Computed values

Calculations on Pd₂ZrSn (space group #194) with r2SCAN yield a Pd 4d partial density of states at the Fermi level per eV per Pd atom of 0.36, a Zr 4d partial density of states at the Fermi level per eV per Zr atom of 1.29, a Sn 5s partial density of states at the Fermi level per eV per Sn atom of 0.022 and a Sn 5p partial density of states at the Fermi level per eV per Sn atom of 0.53.
With r2SCAN, we obtain for Sr₂NiAuN (space group #123) a Sr 4d partial density of states at the Fermi level per eV per Sr atom of 0.36, a Ni 3d partial density of states at the Fermi level per eV per Ni atom of 0.74, an Au 5d partial density of states at the Fermi level per eV per Au atom of 0.023 and a N 2p partial density of states at the Fermi level per eV per N atom of 0.37.
Calculations on MgPdAl3 (space group Pnma) with r2SCAN yield a Pd 4d partial density of states at the Fermi level per eV per Pd atom of 0.13 and an Al 3p partial density of states at the Fermi level per eV per Al atom of 0.27.
With r2SCAN, we obtain for La2MgZn3In4 (space group P-4m2) a La 5d partial density of states at the Fermi level per eV per La atom of 0.57, a La 4f partial density of states at the Fermi level per eV per La atom of 0.080, a Zn 3d partial density of states at the Fermi level per eV per Zn atom of 0.009, an In 5s partial density of states at the Fermi level per eV per In atom of 0.025 and an In 5p partial density of states at the Fermi level per eV per In atom of 0.32.
With r2SCAN, we obtain for Sc2ZnGa3 (space group P3m1) a Sc 3d partial density of states at the Fermi level per eV per Sc atom of 0.93, a Zn 3d partial density of states at the Fermi level per eV per Zn atom of 0.014, a Ga 4s partial density of states at the Fermi level per eV per Ga atom of 0.020 and a Ga 4p partial density of states at the Fermi level per eV per Ga atom of 0.16.
Calculations on Mg₂CrH₆ (space group #225) with r2SCAN yield a Cr 3d partial density of states at the Fermi level per eV per Cr atom of 1.23 and a H 1s partial density of states at the Fermi level per eV per H atom of 0.018.
With r2SCAN, we obtain for KAm2F8 (space group C2/m) an Am 6d partial density of states at the Fermi level per eV per Am atom of 0.010, an Am 5f partial density of states at the Fermi level per eV per Am atom of 3.87 and a F 2p partial density of states at the Fermi level per eV per F atom of 0.094.
Calculations on Ca₂TiIrO₆ (space group #14) with r2SCAN yield a Ca 3d partial density of states at the Fermi level per eV per Ca atom of 0.040, a Ti 3d partial density of states at the Fermi level per eV per Ti atom of 0.074, an Ir 5d partial density of states at the Fermi level per eV per Ir atom of 2.15 and an O 2p partial density of states at the Fermi level per eV per O atom of 0.25.
Calculations on Ti₃Pt₄Al (space group #51) with r2SCAN yield a Ti 3d partial density of states at the Fermi level per eV per Ti atom of 1.05, a Pt 5d partial density of states at the Fermi level per eV per Pt atom of 0.26 and an Al 3p partial density of states at the Fermi level per eV per Al atom of 0.21.
Calculations on ZrCuB (space group Cmcm) with r2SCAN yield a Zr 4d partial density of states at the Fermi level per eV per Zr atom of 0.52, a Cu 3d partial density of states at the Fermi level per eV per Cu atom of 0.067 and a B 2p partial density of states at the Fermi level per eV per B atom of 0.081.
Calculations on ScZr₃C₂S₂ (space group #156) with r2SCAN yield a Sc 3d partial density of states at the Fermi level per eV per Sc atom of 0.59, a Zr 4d partial density of states at the Fermi level per eV per Zr atom of 0.68, a C 2p partial density of states at the Fermi level per eV per C atom of 0.075 and a S 3p partial density of states at the Fermi level per eV per S atom of 0.052.
Calculations on Ti3NbC4 (space group Cmmm) with r2SCAN yield a Ti 3d partial density of states at the Fermi level per eV per Ti atom of 0.29, a Nb 4d partial density of states at the Fermi level per eV per Nb atom of 0.31 and a C 2p partial density of states at the Fermi level per eV per C atom of 0.14.
With r2SCAN, we obtain for Ba₈RhAg₆ (space group #148) a Ba 5d partial density of states at the Fermi level per eV per Ba atom of 0.77, a Rh 4d partial density of states at the Fermi level per eV per Rh atom of 0.15 and an Ag 4d partial density of states at the Fermi level per eV per Ag atom of 0.021.
With r2SCAN, we obtain for Ca4AuGa (space group C2/c) a Ca 3d partial density of states at the Fermi level per eV per Ca atom of 0.50, an Au 5d partial density of states at the Fermi level per eV per Au atom of 0.035, a Ga 4s partial density of states at the Fermi level per eV per Ga atom of 0.028 and a Ga 4p partial density of states at the Fermi level per eV per Ga atom of 0.91.
With r2SCAN, we obtain for Sc₃AuAl₃Ge₂ (space group #189) a Sc 3d partial density of states at the Fermi level per eV per Sc atom of 1.02, an Au 5d partial density of states at the Fermi level per eV per Au atom of 0.22, an Al 3p partial density of states at the Fermi level per eV per Al atom of 0.30, a Ge 4s partial density of states at the Fermi level per eV per Ge atom of 0.045 and a Ge 4p partial density of states at the Fermi level per eV per Ge atom of 0.23.
Calculations on Nb₂Pd₉Al (space group #123) with r2SCAN yield a Nb 4d partial density of states at the Fermi level per eV per Nb atom of 2.19, a Pd 4d partial density of states at the Fermi level per eV per Pd atom of 0.27 and an Al 3p partial density of states at the Fermi level per eV per Al atom of 0.67.
With r2SCAN, we obtain for YCu2F8 (space group I422) an Y 4d partial density of states at the Fermi level per eV per Y atom of 0.062, a Cu 3d partial density of states at the Fermi level per eV per Cu atom of 1.51 and a F 2p partial density of states at the Fermi level per eV per F atom of 0.41.
With r2SCAN, we obtain for Hf₄AlC₂ (space group #63) a Hf 5d partial density of states at the Fermi level per eV per Hf atom of 0.55, an Al 3p partial density of states at the Fermi level per eV per Al atom of 0.17 and a C 2p partial density of states at the Fermi level per eV per C atom of 0.10.
With r2SCAN, we obtain for Ba₄Pd₅As₅ (space group #63) a Ba 5d partial density of states at the Fermi level per eV per Ba atom of 0.24, a Pd 4d partial density of states at the Fermi level per eV per Pd atom of 0.28, an As 4s partial density of states at the Fermi level per eV per As atom of 0.014 and an As 4p partial density of states at the Fermi level per eV per As atom of 0.48.
Calculations on Sr₂Pd₆Sb₃ (space group #189) with r2SCAN yield a Sr 4d partial density of states at the Fermi level per eV per Sr atom of 0.17, a Pd 4d partial density of states at the Fermi level per eV per Pd atom of 0.16, a Sb 5s partial density of states at the Fermi level per eV per Sb atom of 0.025 and a Sb 5p partial density of states at the Fermi level per eV per Sb atom of 0.24.
Calculations on V₃Cr (space group #166) with r2SCAN yield a V 3d partial density of states at the Fermi level per eV per V atom of 0.69 and a Cr 3d partial density of states at the Fermi level per eV per Cr atom of 0.52.
With r2SCAN+rVV10, we obtain for SrCa₃Ni₂ (space group #12) a Sr 4d partial density of states at the Fermi level per eV per Sr atom of 0.51, a Ca 3d partial density of states at the Fermi level per eV per Ca atom of 0.37 and a Ni 3d partial density of states at the Fermi level per eV per Ni atom of 0.57.
With r2SCAN, we obtain for Pd₂Pt₅Zn₂ (space group #12) a Pd 4d partial density of states at the Fermi level per eV per Pd atom of 0.98, a Pt 5d partial density of states at the Fermi level per eV per Pt atom of 0.91 and a Zn 3d partial density of states at the Fermi level per eV per Zn atom of 0.013.
With r2SCAN, we obtain for La₂RhSi (space group #11) a La 5d partial density of states at the Fermi level per eV per La atom of 0.96, a La 4f partial density of states at the Fermi level per eV per La atom of 0.085, a Rh 4d partial density of states at the Fermi level per eV per Rh atom of 0.33 and a Si 3p partial density of states at the Fermi level per eV per Si atom of 0.27.
With r2SCAN, we obtain for V4AlC2S (space group P-6m2) a V 3d partial density of states at the Fermi level per eV per V atom of 1.16, an Al 3p partial density of states at the Fermi level per eV per Al atom of 0.14, a C 2p partial density of states at the Fermi level per eV per C atom of 0.063 and a S 3p partial density of states at the Fermi level per eV per S atom of 0.093.
With r2SCAN, we obtain for Sc2ZrAl (space group I4/mmm) a Sc 3d partial density of states at the Fermi level per eV per Sc atom of 1.07, a Zr 4d partial density of states at the Fermi level per eV per Zr atom of 1.31 and an Al 3p partial density of states at the Fermi level per eV per Al atom of 0.25.
Calculations on Ba₂SrB₁₈ (space group #123) with r2SCAN yield a Ba 5d partial density of states at the Fermi level per eV per Ba atom of 0.018, a Sr 4d partial density of states at the Fermi level per eV per Sr atom of 0.013 and a B 2p partial density of states at the Fermi level per eV per B atom of 0.008.
With r2SCAN+rVV10, we obtain for MnTi₄Te₈ (space group #12) a Mn 3d partial density of states at the Fermi level per eV per Mn atom of 0.17, a Ti 3d partial density of states at the Fermi level per eV per Ti atom of 1.05, a Te 5s partial density of states at the Fermi level per eV per Te atom of 0.006 and a Te 5p partial density of states at the Fermi level per eV per Te atom of 0.15.
With r2SCAN, we obtain for ScPd₂Al (space group #123) a Sc 3d partial density of states at the Fermi level per eV per Sc atom of 0.66, a Pd 4d partial density of states at the Fermi level per eV per Pd atom of 0.21 and an Al 3p partial density of states at the Fermi level per eV per Al atom of 0.31.
Calculations on Pd₇As₂Te (space group #139) with r2SCAN yield a Pd 4d partial density of states at the Fermi level per eV per Pd atom of 0.36, an As 4s partial density of states at the Fermi level per eV per As atom of 0.057, an As 4p partial density of states at the Fermi level per eV per As atom of 0.48, a Te 5s partial density of states at the Fermi level per eV per Te atom of 0.056 and a Te 5p partial density of states at the Fermi level per eV per Te atom of 0.55.
With r2SCAN, we obtain for VCrPd₄ (space group #123) a V 3d partial density of states at the Fermi level per eV per V atom of 1.82, a Cr 3d partial density of states at the Fermi level per eV per Cr atom of 1.25 and a Pd 4d partial density of states at the Fermi level per eV per Pd atom of 0.61.
Calculations on BaSrNbO4 (space group I4mm) with r2SCAN yield a Ba 5d partial density of states at the Fermi level per eV per Ba atom of 0.081, a Sr 4d partial density of states at the Fermi level per eV per Sr atom of 0.070, a Nb 4d partial density of states at the Fermi level per eV per Nb atom of 1.25 and an O 2p partial density of states at the Fermi level per eV per O atom of 0.070.